{"formula": "monoclinic In₃GaP₃As", "sg": "Pm, No. 6", "case": "(001) biaxial strain, ε_∥ = -2.25%, ε_⊥ = 0", "xc": "PET-OMAD-S+D3(BJ) (machine-learned potential)", "lowest zone-centre optic mode frequency (negative when imaginary) [1/cm]": 43.67}
{"formula": "tetragonal CaO₂", "sg": "I4/mmm, No. 139", "measured": "formation enthalpy -2.28 eV/atom (298 K)", "xc": "HSE06", "E_f [eV per atom]": -1.89}
{"formula": "ThOSe", "sg": "P4/nmm", "xc": "r2SCAN + spin-orbit coupling", "remark": "The undoped crystal's own electrons and holes change the coefficient by 10 μV/K or more up to 10¹⁸ per cm³ at 900 K, and the second set's often at heavier doping and lower temperature too. Those values hang on the gap, and on giving electrons and holes the same relaxation time. r2SCAN usually makes a gap too narrow. HSE06 gives these bands a gap of 1.36 eV", "intrinsic electrical conductivity divided by the relaxation time at 600 K [×10¹⁸ per Ω m s]": 0.00015, "intrinsic electrical conductivity divided by the relaxation time at 900 K [×10¹⁸ per Ω m s]": 0.0077}
{"formula": "BaReF6", "sg": "R-3m", "case": "(11-20) surface, 11.2 Å film", "xc": "HISS", "surface ionization potential [eV]": 7.81}
{"formula": "rhombohedral LiAu₁₄Zn₁₀In₃", "sg": "R3, No. 146", "xc": "r2SCAN", "net magnetic moment μ [μ_B/atom]": 0.00}
{"formula": "orthorhombic Mn₂B₂Si", "sg": "Cmmm, No. 65", "case": "(001) biaxial strain, ε_∥ = -2.4%, ε_⊥ = 0", "xc": "PBEsol", "lowest zone-centre optic mode frequency (negative when imaginary) [1/cm]": 208.2}
{"formula": "orthorhombic LiGdO₂", "sg": "Pnma, No. 62", "xc": "r2SCAN", "E_f [eV per atom]": -3.07}
{"formula": "In0.125Ga0.875As0.1875Sb0.8125/Al0.875Ga0.125As0.3125Sb0.6875 on GaSb(001)", "xc": "HSE06 + spin-orbit coupling", "conduction band offset ΔE_c (positive if lower in In₀.₁₂₅Ga₀.₈₇₅As₀.₁₈₇₅Sb₀.₈₁₂₅) [eV]": 0.572, "valence band offset ΔE_v (positive if lower in Al₀.₈₇₅Ga₀.₁₂₅As₀.₃₁₂₅Sb₀.₆₈₇₅) [eV]": 0.396, "calculated energy gap of In₀.₁₂₅Ga₀.₈₇₅As₀.₁₈₇₅Sb₀.₈₁₂₅ [eV]": 0.355, "calculated energy gap of Al₀.₈₇₅Ga₀.₁₂₅As₀.₃₁₂₅Sb₀.₆₈₇₅ [eV]": 1.32}